Computed values

We ran r2SCAN+rVV10 on rhombohedral K1 Np1 Se1 Te1 (#160) and found that its cohesive energy per atom is 4.35 eV per atom and its D_calc is 5.94 g/cm³.
When monoclinic F4 Na2 Pd1 (#14) is calculated with r²SCAN, the cohesive energy per atom is 3.73 eV per atom and the D_calc is 4.04 g/cm³.
When trigonal Cu1 I1 Th1 (#164) is calculated with r2SCAN+rVV10, the cohesive energy per atom is 4.71 eV per atom, the D_calc is 7.95 g/cm³ and the formation energy with SOC is -0.732 eV per atom.
When monoclinic Li1 N6 Nb3 Pu2 (#12) is calculated with r²SCAN, the cohesive energy per atom is 6.04 eV per atom, the D_calc is 9.92 g/cm³ and the formation energy with SOC is -1.372 eV per atom.
When monoclinic Cu1 F9 K3 Pd2 (#12) is calculated with r²SCAN, the cohesive energy per atom is 3.70 eV per atom and the D_calc is 4.25 g/cm³.
We ran r2SCAN+rVV10 on orthorhombic cerium tritelluride (#63) and found that its cohesive energy per atom is 4.11 eV per atom, its D_calc is 6.93 g/cm³ and its formation energy with SOC is -1.146 eV per atom.
We ran r2SCAN+rVV10 on cubic Po4 Ta1 Tl3 (#217) and found that its cohesive energy per atom is 3.30 eV per atom, its D_calc is 9.11 g/cm³ and its formation energy with SOC is -0.063 eV per atom.
We ran r2SCAN+rVV10 on monoclinic Ba8 N2 S1 (#12) and found that its cohesive energy per atom is 3.51 eV per atom and its D_calc is 3.39 g/cm³.